{"formula": "Al₂Ca₅Si₃O₁₄", "sg": "No. 15", "xc": "DFT-r2SCAN", "C46 [GPa]": -24.1}
{"formula": "BiNi₂S", "sg": "No. 51", "xc": "r²SCAN+rVV10", "remark": "elastically unstable", "C11 [GPa]": 118, "C12 [GPa]": 46.2, "C13 [GPa]": 21.1, "C22 [GPa]": 151, "C23 [GPa]": 31.7, "C33 [GPa]": 49.1}
{"formula": "Mg3(BO3)2", "sg": "Pnnm", "xc": "DFT-r2SCAN", "C11 [GPa]": 325, "C12 [GPa]": 74.7, "C13 [GPa]": 71.7, "C22 [GPa]": 239, "C23 [GPa]": 53.5, "C33 [GPa]": 273}
{"formula": "Pt₄Ru₅", "sg": "No. 139", "xc": "DFT-r2SCAN", "C11 [GPa]": 531, "C12 [GPa]": 170, "C13 [GPa]": 209, "C33 [GPa]": 494, "C44 [GPa]": 197, "C66 [GPa]": 142}